the study of a defect in DD-RSH-CAM (on r2SCAN+rVV10's structures) predicts that H_i in Ca3Ga2N4 (C2/c, #15) has a defect acceptor level above the VBM (DD-RSH-CAM) of 2.45 eV, a deepest defect level from the nearest band edge (DD-RSH-CAM) of 1.14 eV and a H_i donor transition level below the CBM, calculated with DD-RSH-CAM of 1.14 eV.